DFT results

Task: estimate the r2SCAN result for Ca10V6O25 [P-6] (remark: has imaginary modes; without LO-TO splitting).
Answer: highest-frequency Γ mode without LO–TO splitting 956 cm⁻¹

Q: What does HSE12s give for MoRu3Al2 [P4/mmm] (remark: without LO-TO splitting)?
A: The highest-frequency Γ mode without LO–TO splitting is 400 cm⁻¹.

Task: estimate the PET-MAD-S 1.6 (machine-learned potential) result for Sn5C3Si2 [Cm] (remark: without LO-TO splitting).
Answer: highest-frequency Γ mode without LO–TO splitting 854 cm⁻¹

Q: What does r2SCAN give for Cu3NbSeS3 [R3m] (remark: without LO-TO splitting)?
A: The highest-frequency Γ mode without LO–TO splitting is 428 cm⁻¹.